DFT results

DFT (PBEsol) gives Ba3 S1 Se3 Sr3 Te2 (Cm, #8) a mean electronic relative permittivity of 5.710 and a long-wavelength refractive index (mean over directions) of 2.390. DFT (PBEsol) gives Ta5NbN10 (Amm2) (remark: doubtful) a mean electronic relative permittivity of 11.40 and a long-wavelength refractive index (mean over directions) of 3.377. PBEsol+U+D3(BJ)-ATM gives O6 Sn1 Sr2 Ti1 (I4/m, #87) a mean electronic relative permittivity of 4.816 and a long-wavelength refractive index (mean over directions) of 2.195. DFT (PBEsol) gives Cd1 K2 Sb2 Sr1 (P-4m2, #115) (remark: doubtful) a mean electronic relative permittivity of 8.910 and a long-wavelength refractive index (mean over directions) of 2.985. DFT (LDA) predicts that Ag1 As1 F6 Rb2 (Fm-3m, #225) has a mean electronic relative permittivity of 3.144, a long-wavelength refractive index (mean over directions) of 1.773 and a birefringence (extraordinary less ordinary index) of 0.000. DFT (r2SCAN) predicts that Au1 O2 Rb1 (Cmcm, #63) has a mean electronic relative permittivity of 3.350 and a long-wavelength refractive index (mean over directions) of 1.830. r2SCAN+D3(BJ) gives Ba1 Ca1 O9 Sr2 Ta2 (P-3m1, #164) a mean electronic relative permittivity of 4.085, a long-wavelength refractive index (mean over directions) of 2.021 and a birefringence (extraordinary less ordinary index) of -0.034. N12 predicts that In1 Ir1 Sr1 Ti1 (F-43m, #216) (remark: doubtful) has a mean electronic relative permittivity of 34.07 and a long-wavelength refractive index (mean over directions) of 5.837. DFT (LDA) gives Ag1 F6 K1 Rb1 Rh1 (F-43m, #216) (remark: doubtful) a mean electronic relative permittivity of 3.610 and a long-wavelength refractive index (mean over directions) of 1.900. DFT (PBEsol) gives Ag1 Al1 S1 Se1 (I212121, #24) a mean electronic relative permittivity of 6.713 and a long-wavelength refractive index (mean over directions) of 2.591. N12 predicts that Ba2 F6 Zn1 (P-3m1, #164) (+0.75% uniaxial strain along [0001]) has a mean electronic relative permittivity of 2.552, a long-wavelength refractive index (mean over directions) of 1.597 and a birefringence (extraordinary less ordinary index) of -0.003. GAM gives O1 Rb2 S1 Se1 Zn2 (Cm, #8) a mean electronic relative permittivity of 4.281 and a long-wavelength refractive index (mean over directions) of 2.069. DFT (PBEsol) gives Cs1 H4 Pd1 Rb1 (P-4n2, #118) a mean electronic relative permittivity of 2.980, a long-wavelength refractive index (mean over directions) of 1.726 and a birefringence (extraordinary less ordinary index) of 0.025. DFT (LDA) predicts that NaLi3Br4 (Pm-3m) has a mean electronic relative permittivity of 3.474, a long-wavelength refractive index (mean over directions) of 1.864 and a birefringence (extraordinary less ordinary index) of 0.000. DFT (r2SCAN) gives Al2 Se4 Zn1 (P-42m, #111) a mean electronic relative permittivity of 5.690, a long-wavelength refractive index (mean over directions) of 2.385 and a birefringence (extraordinary less ordinary index) of 0.003. GAM predicts that ScGa2AlN4 (I-4) has a mean electronic relative permittivity of 5.676, a long-wavelength refractive index (mean over directions) of 2.382 and a birefringence (extraordinary less ordinary index) of 0.005.